First-principles data

With r2SCAN, we obtain for cubic TiSc3S4 (space group Pm-3m) a largest site-resolved magnetic moment of 1.45 μB, a magnetization of 0.00 T, a modulus of the electron spin polarization P(EF) of 0.0 % and a min(E_non-FM) − EFM of -191.4 meV per magnetic atom. With G₀W₀@r2SCAN, we obtain for trigonal PdRbCsC2 (space group P3m1) (start: r²SCAN) a smallest direct energy gap from single-shot GW with r²SCAN orbitals and eigenvalues of 2.77 eV and a lowest direct bandgap relative to the fundamental bandgap (one-shot GW from r2SCAN) of 0.00 eV.